{"compound": "La₂Co₃NiAs₄", "space_group": "P-4m2", "method": "r2SCAN", "N_5d(EF) of La in states/(eV·La atom)": 0.40, "N_4f(EF) of La in states/(eV·La atom)": 0.089, "N_3d(EF) of Co in states/(eV·Co atom)": 0.61, "N_3d(EF) of Ni in states/(eV·Ni atom)": 0.36, "N_4s(EF) of As in states/(eV·As atom)": 0.023, "N_4p(EF) of As in states/(eV·As atom)": 0.21}
{"compound": "Ho(SO₄)F", "space_group": "Pnma", "method": "r2SCAN", "remark": "4f levels left out", "energy above the convex hull [meV/atom]": 0.0, "density [g cm⁻³]": 5.14}
{"compound": "SrPdCu₂Ga", "space_group": "Imm2", "method": "r2SCAN", "R at λ = 450 nm [%]": 54, "R at λ = 550 nm [%]": 61, "R at λ = 633 nm [%]": 68, "R at λ = 650 nm [%]": 68}
{"compound": "HoP₅", "space_group": "P2₁/m", "method": "HSE06", "undoped Seebeck coefficient along the third-best conducting direction at room temperature [μV/K]": 356, "undoped Seebeck coefficient along the third-best conducting direction at 600 K [μV/K]": 104, "undoped Seebeck coefficient along the third-best conducting direction at 900 K [μV/K]": 9}
{"compound": "La₇YCo₃", "space_group": "P3m1", "method": "r2SCAN", "intraband plasma frequency [eV]": 2.46, "vF,rms [×10⁵ m/s]": 2.51, "ρ0λ product [×10⁻¹⁶ Ω m²]": 22.7, "minimum plasma frequency [eV]": 1.95, "plasma frequency along the direction where it is highest [eV]": 2.68, "best-axis ρλ [×10⁻¹⁶ Ω m²]": 19.3}
{"compound": "hexagonal Ni₃N", "system": "+1.2% equibiaxial strain in (10-10)", "method": "PET-OMAD-S (machine-learned potential)", "remark": "without LO-TO splitting", "top zone-centre optical mode [cm^-1]": 628}
{"compound": "double perovskite Bi₂NiMnO₆", "space_group": "P2₁/c", "system": "(001) face, outermost layer BiO, subsurface O, from the bulk band edges", "method": "HSE06", "conduction band minimum below the vacuum level [eV]": 3.5}
{"compound": "Sr₂PtInO₆", "space_group": "Fm-3m", "method": "r2SCAN", "saturation magnetisation μ_0M_s [T]": 0.087, "spin polarisation P(EF) [%]": -64}
{"compound": "Ti₂Mo₅", "space_group": "R-3m", "method": "r2SCAN", "volume [Å³ per atom]": 16}
{"compound": "Cd₄Zn₂SeS₃Te₂", "space_group": "C2", "system": "-4.5% equibiaxial strain in (001), other strain components zero", "method": "MACE-MPA-0 (machine-learned potential)", "E_strain [meV/atom]": 38.22, "mean in-plane stress (negative in compression) [GPa]": -5.387}
{"compound": "CsAcS₂", "space_group": "R-3m", "system": "(11-20) face, 6.6 Å thick", "method": "r²SCAN+rVV10", "surface ionisation energy [eV]": 3.9}
{"compound": "InSiSe", "space_group": "R-3m", "method": "r²SCAN+rVV10", "energy above the convex hull [meV/atom]": 40, "atomisation energy per atom [eV atom⁻¹]": 3.79, "density [g cm⁻³]": 4.69}
{"compound": "LiNbSe₃", "space_group": "Cc", "method": "r2SCAN", "energy separation between the two highest valence bands [eV]": 0.37}
{"compound": "delta-K₃AlF₆", "system": "relaxed from Immm", "method": "SOGGA", "volume [Å³ per atom]": 16}
{"compound": "Mg₂Cu", "space_group": "Fddd", "system": "(101) face", "method": "r2SCAN", "electron work function [eV]": 3.9}
{"compound": "CsCl-type ErMg", "method": "r2SCAN", "CIELAB lightness L*": 79, "CIELAB a*": 2, "b* (CIELAB color)": 1, "CIELAB chroma": 2}
{"compound": "ordered CuBS₁.₅Se₀.₅", "space_group": "C2", "method": "PBEsol+D3(BJ)", "electron band mass [m_0]": 0.47}
{"compound": "Y6NiGe2", "space_group": "P-62m", "system": "-1% biaxial strain in the (10-10) plane", "method": "r2SCAN", "volume [Å³ per atom]": 25}
{"compound": "Sr₄BiS₂", "space_group": "Cmcm", "method": "r²SCAN+rVV10", "closest Sr–S contact distance [Å]": 2.92, "closest Sr–Bi contact distance [Å]": 3.34}
{"compound": "BaMnSnF6", "space_group": "P3", "method": "r²SCAN+U", "magnitude of e²qQ/h at the Mn site [MHz]": 49.0, "highest NQR transition frequency for Mn [MHz]": 14.7, "electric field gradient Vzz at Sn [×10²¹ V/m²]": -14.6, "η of the EFG at Sn": 0.00}
{"compound": "MgSrPdAg", "space_group": "R3m", "method": "SevenNet-0 (machine-learned potential)", "lowest zone-center optical phonon frequency (negative if imaginary) [cm^-1]": 73.49}
{"compound": "Sc2NiPt", "space_group": "P4/mmm", "method": "r2SCAN", "avg. Bader charge (Sc) [e]": 1.59, "avg. Bader charge (Ni) [e]": -1.20, "avg. Bader charge (Pt) [e]": -1.97}
{"compound": "ordered AgGa₀.₅Al₀.₅S₂", "space_group": "I-4", "system": "hole carriers", "method": "HSE06 + SOC", "S at carrier concentration 1e+18 cm⁻³ and T = 600 K [μV/K]": 770, "S at carrier concentration 1e+19 cm⁻³ and T = 600 K [μV/K]": 572, "S at carrier concentration 1e+20 cm⁻³ and T = 600 K [μV/K]": 375, "S at carrier concentration 1e+21 cm⁻³ and T = 600 K [μV/K]": 185}
{"compound": "CH₄N₂O", "space_group": "Pnma", "method": "CHGNet 0.3.0+D3(BJ) (machine-learned potential)", "volume [Å³ per atom]": 8}
{"compound": "BaCoCr₂O₈", "space_group": "C2/m", "method": "r²SCAN+U and HSE06", "remark": "has imaginary modes", "ion-clamped dielectric constant": 3.60, "refractive index": 1.90, "birefringence": 0.138, "normal-incidence reflectance below the band gap": 0.096, "electronic polarizability [Å³ per formula unit]": 20.4, "largest ωLO among the polar modes [cm^-1]": 1017}
{"compound": "MgNi3Al2", "space_group": "P4/mmm", "method": "r2SCAN", "avg. Bader charge (Mg) [e]": 1.56, "avg. Bader charge (Ni) [e]": -1.78, "avg. Bader charge (Al) [e]": 1.89}
{"compound": "tetragonal MgF₂(101)/SnSe(100) [Pnma] heterojunction, lattice match 2", "method": "r²SCAN+rVV10 with HSE06 band edges", "valence-band offset (film minus the substrate) [eV]": -6.25, "conduction-band offset (film minus the substrate) [eV]": 2.39}
{"compound": "SnPtS₂Se₂", "space_group": "Cm", "method": "TASK", "calculated Eg [eV]": 1.1}
{"compound": "LuSc₃O₆", "space_group": "R-3", "method": "PET-OMat-S (machine-learned potential)", "volume [Å³ per atom]": 13}
{"compound": "Rh₂CuB", "space_group": "Cmcm", "method": "r2SCAN", "energy below which phonons contribute half of the electrical resistivity at 77 K [meV]": 15}
{"compound": "Ba₄O₃", "space_group": "P-43m", "method": "r²SCAN+rVV10", "average frequency weighted by the Ba partial VDOS [cm^-1]": 90, "average frequency weighted by the O partial VDOS [cm^-1]": 259}
{"compound": "KMgPaTe₃", "space_group": "P2₁/m", "method": "r²SCAN+rVV10", "magnitude of e²qQ/h at the K site [MHz]": 0.722, "highest NQR transition frequency for K [MHz]": 0.372}